Computed values

Cs2CdMnCl6 (Fm-3m) by r2SCAN+U+rVV10 => magnetic moment 0.00 μB per formula unit
MnCaC2O6 (R-3) by r2SCAN+rVV10 (remark: other calculations of this phase find no net moment) => magnetic moment 5.0 μB per formula unit
SnGdMg (Pnma) by PBE+U (remark: another spin order may be lower) => magnetic moment 7.66 μB per formula unit
Al3Na3Sb4 (I-43d) by r2SCAN+rVV10 => magnetic moment 0.00 μB per formula unit